Calculated properties

When a disordered solid solution of Bi2S1.125Se1.875 (space group No. 1) is calculated with r²SCAN+rVV10 (remark: The cell didn't keep the structure that is given, since its atoms moved up to 1.1 Å from their sites, so its values are those of a distorted form; The semilocal gap was 0.17 eV narrower at other k-points than at the end members' valleys, so the gap is too wide by about that), the average Bi–S bond length is 2.86 Å, the average Bi–Se bond length is 2.94 Å, the mean S–S bond distance in the given structure is 3.80 Å, the average S–Se bond length is 3.72 Å and the mean Se–Se bond distance in the given structure is 3.73 Å.